Rb2BeSe2 (Ibam) / r2SCAN+rVV10 / electrons per atom (filled shells, Rb 4p) 6.0 / band centre from the valence band top (filled shells, Rb 4p) -10.80 eV / electrons per atom (filled shells, Se 4p) 4.9 / band centre from the valence band top (filled shells, Se 4p) -1.45 eV
NiCuIn3 (No. 74) / r²SCAN / electrons per atom (filled shells, Ni 3d) 9.0 / band centre from the Fermi level (filled shells, Ni 3d) -1.83 eV / electrons per atom (filled shells, Cu 3d) 9.7 / band centre from the Fermi level (filled shells, Cu 3d) -3.70 eV / electrons per atom (filled shells, In 5s) 1.1 / band centre from the Fermi level (filled shells, In 5s) -6.20 eV
NbCoIrGa (No. 119) / r²SCAN / electrons per atom (filled shells, Nb 4d) 4.2 / band centre from the Fermi level (filled shells, Nb 4d) -3.65 eV / electrons per atom (filled shells, Co 3d) 7.9 / band centre from the Fermi level (filled shells, Co 3d) -1.87 eV / electrons per atom (filled shells, Ir 5d) 7.9 / band centre from the Fermi level (filled shells, Ir 5d) -3.83 eV
monoclinic ZrO2 (No. 14) / r²SCAN / electrons per atom (filled shells, Zr 4d) 1.7 / band centre from the valence band top (filled shells, Zr 4d) -3.26 eV / electrons per atom (filled shells, O 2p) 4.9 / band centre from the valence band top (filled shells, O 2p) -2.27 eV
Na6BeO4 (No. 186) / r²SCAN / electrons per atom (filled shells, O 2p) 5.3 / band centre from the valence band top (filled shells, O 2p) -1.00 eV
AgMg2Nb2O8 (No. 2) / r²SCAN / electrons per atom (filled shells, Ag 4d) 9.3 / band centre from the valence band top (filled shells, Ag 4d) -2.84 eV / electrons per atom (filled shells, Nb 4d) 2.5 / band centre from the valence band top (filled shells, Nb 4d) -4.05 eV / electrons per atom (filled shells, O 2p) 5.0 / band centre from the valence band top (filled shells, O 2p) -2.76 eV
La8Al2Sn (No. 71) / r²SCAN / electrons per atom (filled shells, Sn 5s) 1.3 / band centre from the Fermi level (filled shells, Sn 5s) -7.26 eV / electrons per atom (filled shells, Sn 5p) 2.8 / band centre from the Fermi level (filled shells, Sn 5p) -2.08 eV
K2Sb4O7 (No. 15) / r²SCAN / electrons per atom (filled shells, O 2p) 5.1 / band centre from the valence band top (filled shells, O 2p) -2.97 eV
KNp(AsO4)2 (C2/m) / r2SCAN+U / electrons per atom (filled shells, K 3p) 6.0 / band centre from the valence band top (filled shells, K 3p) -11.01 eV / electrons per atom (filled shells, Np 6d) 1.5 / band centre from the valence band top (filled shells, Np 6d) -3.97 eV / electrons per atom (filled shells, Np 5f) 3.5 / band centre from the valence band top (filled shells, Np 5f) -1.43 eV
MnNi12Ge3 (No. 123) / r²SCAN / electrons per atom (filled shells, Ge 4p) 3.1 / band centre from the Fermi level (filled shells, Ge 4p) -4.97 eV
YCo2Zn9 (No. 141) / r²SCAN / electrons per atom (filled shells, Y 4d) 2.8 / band centre from the Fermi level (filled shells, Y 4d) -2.14 eV / electrons per atom (filled shells, Co 3d) 8.0 / band centre from the Fermi level (filled shells, Co 3d) -2.17 eV / electrons per atom (filled shells, Zn 3d) 10 / band centre from the Fermi level (filled shells, Zn 3d) -7.57 eV
La4AsTe3 (No. 65) / r2SCAN+rVV10 / electrons per atom (filled shells, La 5d) 2.1 / electrons per atom (filled shells, La 4f) 0.2 / band centre from the Fermi level (filled shells, La 4f) -2.17 eV / electrons per atom (filled shells, As 4s) 1.5 / band centre from the Fermi level (filled shells, As 4s) -10.71 eV / electrons per atom (filled shells, As 4p) 3.7